First-principles data

When B2PSb (space group R3m) is calculated with WC, the calculated band-gap energy is 0.25 eV.